At the SevenNet-l3i5+D3(BJ) (machine-learned potential) level, Gd3CuO6 (P-1) shows a unit-cell volume (Z = 1) of 133.5 Å³.
According to r2SCAN meta-GGA, V5Cu (Cmmm) has a unit-cell volume (12 atoms) of 156.0 Å³ and a volume per atom of 13.00 Å³.
According to PBE0, YGa (Cmcm) has a unit-cell volume (Z = 4) of 192.2 Å³.
According to r2SCAN meta-GGA, Nb2PtNi (P4/mmm, tetragonal) has a unit-cell volume (4 atoms) of 60.67 Å³ and a volume per atom of 15.17 Å³.
According to DFT-LDA, ZrSeS2 (Pm, monoclinic) has a unit-cell volume of 168.7 Å³, a number of formula units Z of 2 and a volume per atom of 21.09 Å³.
At the r2SCAN+U level, MgNi3Ge2O8 (R-3m, rhombohedral) shows a unit-cell volume (hexagonal axes, Z = 3) of 419.6 Å³ and a volume per atom of 9.990 Å³.
At the SevenNet-l3i5 (machine-learned potential) level, La2NBi (P4/nmm) shows a unit-cell volume (8 atoms) of 223.1 Å³.
At the HSE06 hybrid DFT level, Mg3Hg2SeTe4 (Cm, monoclinic) shows a unit-cell volume of 658.8 Å³, a number of formula units Z of 2 and a volume per atom of 32.94 Å³.
According to r2SCAN+rVV10, AgCu2PdCl6 (R-3, rhombohedral) has a unit-cell volume (hexagonal axes) of 623.7 Å³ and a number of atoms in the cell of 30.
At the GGA-PBEsol level, AlB2-type NbB2 (P6/mmm) shows a unit-cell volume (3 atoms) of 27.28 Å³.
According to PET-MAD-S 1.6 (machine-learned potential), ordered MgS0.5Se0.5 (P3m1, trigonal) has a unit-cell volume of 97.97 Å³ and a number of atoms in the cell of 4.
According to GGA-PBE, ZnNi2O4 (I41/amd, tetragonal) has a unit-cell volume of 283.6 Å³ and a number of formula units Z of 4.
According to HSE06 hybrid DFT, RbKTl2Br2Cl2 (P2/m) has a unit-cell volume of 297.0 Å³, a number of formula units Z of 1 and a volume per atom of 37.12 Å³.
At the GGA-PBEsol level, Sn2NbTiO6 (I4mm, tetragonal) shows a unit-cell volume of 258.2 Å³ and a number of atoms in the cell of 20.
According to GGA-PBEsol, CrMnB2 (Amm2, orthorhombic) has a unit-cell volume (8 atoms) of 64.88 Å³.
According to GGA-PBEsol, LaY3Ge2Mo2O16 (C2) has a unit-cell volume of 581.2 Å³ and a number of formula units Z of 2.
According to GGA-PBEsol, rock-salt caesium bromide (Fm-3m, cubic) has a unit-cell volume (Z = 4) of 373.4 Å³.
At the GGA-PBEsol level, BiGaO3 (R-3, rhombohedral) (remark: doubtful: it relaxed to a cell whose proportions differ from the given one's by over 8%) shows a unit-cell volume (hexagonal axes, Z = 6) of 438.4 Å³ and a volume per atom of 14.62 Å³.
According to r2SCAN meta-GGA, Rb7O3F (Cmcm, orthorhombic) has a unit-cell volume (44 atoms) of 1185 Å³ and a volume per atom of 26.94 Å³.
According to PET-OMAD-S+D3(BJ) (machine-learned potential), Bi8Te3Se3 (C2/m, monoclinic) has a unit-cell volume of 835.8 Å³, a number of formula units Z of 2 and a volume per atom of 29.85 Å³.
At the r2SCAN+D4 level, AsCl7 (P21/m, monoclinic) shows a unit-cell volume of 522.6 Å³ and a number of atoms in the cell of 16.
According to r2SCAN meta-GGA, ordered Ti0.5Hf0.5Zn2 (F-43m, cubic) has a unit-cell volume (24 atoms) of 371.1 Å³.
At the rSCAN level, Hf3CB2 (I4/mmm) shows a unit-cell volume (Z = 2) of 160.7 Å³ and a volume per atom of 13.39 Å³.
According to GGA-PBEsol, Ag2CuSnSe4 (I-42m) has a unit-cell volume of 394.7 Å³ and a number of formula units Z of 2.